PdCoAs (P4/nmm) by PBEsol+DMFT -> electronic heat capacity coefficient γ 1.596 mJ/(mol K²)
Zr2Ti4Ga3N3 (C2/c) by r2SCAN -> energy above hull 15 meV/atom, cohesive energy 5.74 eV/atom, states at Fermi level 0.37 per eV per atom, unenhanced Sommerfeld coefficient 10.3 mJ/(mol K²), density 6.34 g/cm³
MnGeSi2N5 (P-1) by PET-OMat, harmonic, at constant volume, on a structure that the potential relaxed and DFT didn't -> harmonic heat capacity at 298 K by a learned potential 140.4 J/(mol K)
ordered Zr0.125Ti0.875N (Fm-3m) by r2SCAN -> energy above hull 33 meV/atom, cohesive energy 6.71 eV/atom, states at Fermi level 0.43 per eV per atom, unenhanced Sommerfeld coefficient 2.04 mJ/(mol K²), density 5.68 g/cm³